| Formula | Symmetry | System | Method | Remark | Result |
|---|---|---|---|---|---|
| indium gallium antimonide InGa$_5$Sb$_6$ | R3, no. 146 | biaxially strained by -2% in the (0001) plane | DFT-PBEsol | - | volume 29 Å³ per atom |
| calcium tantalum molybdenum nitride Ca$_3$Ta$_3$MoN$_8$ | R$\bar{3}$m, no. 166 | - | DFT-r2SCAN | - | quadrupole coupling size (Ta) 801 MHz; highest NQR line (Ta) 166 MHz; field gradient Vzz (Mo) -3.44 ×10²¹ V/m²; field gradient's asymmetry (Mo) 0.95; quadrupole coupling size (Mo) 1.83 MHz; highest NQR line (Mo) 0.488 MHz |
| K2ReO3 | P63/mcm | - | DFT-r2SCAN | - | net magnetic moment 0.0 μB per atom |
| barium iridium oxide BaIrO$_4$ | P$\bar{1}$, no. 2 | - | DFT-r2SCAN | - | largest spin moment within a sphere 0.32 μB |
| yttrium iron tungsten oxide YFeW$_2$O$_8$ | P$\bar{1}$, no. 2 | absolute temperature 300 K | r2SCAN+U | - | lattice thermal conductivity (a) 3.5 W/(m K); lattice thermal conductivity (b) 2.2 W/(m K); lattice thermal conductivity (c) 2.4 W/(m K) |
| Y-Zr-Rh compound YZr$_2$Rh$_2$ | I4/mmm, no. 139 | - | DFT-r2SCAN | - | field gradient Vzz (Y) 2.36 ×10²¹ V/m²; field gradient's asymmetry (Y) 0.00; field gradient Vzz (Zr) 7.98 ×10²¹ V/m²; field gradient's asymmetry (Zr) 0.00; quadrupole coupling size (Zr) 34.0 MHz; highest NQR line (Zr) 10.2 MHz |
| yttrium silver carbide Y$_6$Ag$_2$C | P2$_1$/c, no. 14 | - | DFT-r2SCAN | - | mean Bader charge (Y) 1.37 e; mean Bader charge (Ag) -2.60 e; mean Bader charge (C) -2.44 e |
| CaCuAsF | P4/nmm | - | DFT-r2SCAN | - | density of states within about 0.2 eV of the Fermi level 0.364 states/eV per atom |
| Sr-Pt-Zn compound Sr$_2$Pt$_5$Zn$_5$ | Pmmm, no. 47 | - | DFT-r2SCAN | - | mean Bader charge (Sr) 1.41 e; mean Bader charge (Pt) -0.88 e; mean Bader charge (Zn) 0.32 e |
| ilmenite-structured MgTiO$_3$(10$\bar{1}$4) with a CuAu(101) overlayer | - | - | r2SCAN+rVV10 with HSE06 band edges | - | electron barrier 1.51 eV |
| trigonal HfS$_2$(0001) on orthorhombic CuSbS$_2$(001) | - | - | r2SCAN+rVV10 | - | work of separation 0.378 J/m²; shortest distance across 2.40 Å; interface dipole 0.0940 eV |
| potassium magnesium ruthenium hydride K$_2$MgRuH$_6$ | P$\bar{3}$m1, no. 164 | absolute temperature 300 K | DFT-r2SCAN | - | cubic forces at classical thermal displacements percent of harmonic 20 |
| Au2PdAl | Fmmm | - | DFT-r2SCAN | - | bulk modulus 151 GPa |
| NaCuI$_2$Br$_6$ | P$\bar{1}$, no. 2 | - | r2SCAN+rVV10 | - | field gradient Vzz (Na) -0.49 ×10²¹ V/m²; field gradient's asymmetry (Na) 0.82; quadrupole coupling size (Na) 1.23 MHz; highest NQR line (Na) 0.681 MHz; field gradient Vzz (Cu) -11.1 ×10²¹ V/m²; field gradient's asymmetry (Cu) 0.25 |
| tetragonal MgSiAs$_2$(001) on tetragonal InGaP$_2$(001) [zincblende (100)], coincidence cell 3 | - | - | r2SCAN+rVV10 | - | shortest distance across 2.26 Å |
| Cu2GaAsSe4 | I-42m | - | DFT-r2SCAN | - | energy above hull 114 meV/atom; cohesive energy 3.21 eV/atom; density 5.29 g/cm³ |
| AgIn(SeO$_4$)$_2$ | C2/m, no. 12 | - | DFT-r2SCAN | - | density 4.82 g/cm³; energy above competing phases 1 meV/atom; cohesive energy 3.64 eV/atom |
| SrZnSn(PO$_4$)$_2$ | P$\bar{1}$, no. 2 | - | DFT-r2SCAN | - | mean electron effective mass 2.40 electron masses |
| C$_{10}$H$_{17}$O$_2$PS | C2, no. 5 | - | r2SCAN+rVV10 | - | nearest neighbours (H–O) 0.98 Å; nearest neighbours (C–H) 1.09 Å; nearest neighbours (C–O) 1.42 Å; nearest neighbours (C–C) 1.51 Å; nearest neighbours (C–P) 1.81 Å; nearest neighbours (P–S) 1.95 Å |
| Ni2Si on InAlAs2(001) | - | - | DFT-r2SCAN | - | interface energy 1.49 J/m² |
| calcium palladium phosphide Ca$_2$Pd$_3$P$_3$ | Immm, no. 71 | - | DFT-r2SCAN | - | formation energy -1.0 eV per atom |
| W2CuRh | Pmm2 | - | PBEsol+DMFT | - | largest lasting moment of a d shell in the paramagnet 0.015 μB; largest instantaneous moment of a d shell 1.262 μB; mass enhancement of the quasiparticles 1.022 |
| Y$_8$Sn$_3$AsTe$_4$ | R$\bar{3}$m, no. 166 | - | r2SCAN+rVV10 | - | interband ε2 (0.5 eV) 2.6; interband ε2 (0.75 eV) 5.8; interband ε2 (1 eV) 8.1; interband ε2 (1.25 eV) 12; interband ε2 (1.5 eV) 12; interband ε2 (2 eV) 11 |
| bismuth indium iridium oxide BiIn$_2$IrO$_8$ | Cmmm, no. 65 | - | DFT-r2SCAN | - | bulk modulus 173 GPa |
| Mg-Rh-In compound MgRhIn$_3$ | Cmcm, no. 63 | - | DFT-r2SCAN | - | permittivity at 633 nm (ε1) -12; permittivity at 633 nm (ε2) 21 |
| vanadium sulfide VS$_2$ | R3m, no. 160 | - | r2SCAN+rVV10 | - | bulk over shear modulus 1.58; longitudinal sound speed 5.00 km/s; transverse sound speed 2.93 km/s; mean sound speed 3.25 km/s; Debye temperature 372 K; minimum lattice thermal conductivity 0.89 W/(m K) |
| Th-Rh compound ThRh$_2$ | P6$_3$/mmc, no. 194 | electrons | HSE06+SOC | - | highest power factor over relaxation time (300 K) 0.071 ×10¹⁰ W/(m K² s); highest power factor over relaxation time (600 K) 0.76 ×10¹⁰ W/(m K² s); highest power factor over relaxation time (900 K) 2.0 ×10¹⁰ W/(m K² s) |
| Fe-Co-Al compound Fe$_6$CoAl | Cmmm, no. 65 | - | DFT-r2SCAN | - | nearest neighbours (Fe–Co) 2.44 Å; nearest neighbours (Fe–Fe) 2.46 Å; nearest neighbours (Fe–Al) 2.52 Å |
| SrFe$_2$AsP | I4mm, no. 107 | - | DFT-r2SCAN | - | net magnetic moment 0.0 μB per atom |
| Ba2Zn2P3 | C2/m | - | r2SCAN+rVV10 | - | elastic constant (C11) 118 GPa; elastic constant (C12) 27.2 GPa; elastic constant (C13) 24.7 GPa; elastic constant (C22) 109 GPa; elastic constant (C23) 36.7 GPa; elastic constant (C33) 83.2 GPa |
| strontium ruthenium nitride Sr$_5$Ru$_2$N$_6$ | C2/c, no. 15 | - | DFT-r2SCAN | - | field gradient Vzz (Ru) -5.40 ×10²¹ V/m²; field gradient's asymmetry (Ru) 0.92; quadrupole coupling size (Ru) 60.0 MHz; highest NQR line (Ru) 16.1 MHz |
| indium scandium nitride InScN$_2$ | P$\bar{3}$m1, no. 164 | P$\bar{3}$m1 ordering, 25% unlike pairs | AM05 | doubtful: it includes the strain energy of another functional's geometry | energy relative to the P-3m1 order with 50% unlike pairs -10.16 meV/atom |